Computed values

When tetragonal La₂ScPt₃Si₄ (P4̄m2, tetragonal) is calculated with r²SCAN, the cell volume per atom is 19 Å³/atom. We ran r2SCAN+rVV10 on orthorhombic BaCaInN (Cmcm, orthorhombic) and found that its lightness in the CIE L*a*b* color space is 69, its color coordinate a* is -7, its yellowness (b*) is 3 and its C*ab is 7.